{"formula": "6H-Ba3SmRu2O9", "xc": "r2SCAN", "energy separation to the next valence band of the same spin [eV]": 0.00}
{"formula": "TlCu2PdCl8", "sg": "P-1", "xc": "r²SCAN+rVV10", "energy separation to the next valence band of the same spin [eV]": 0.15}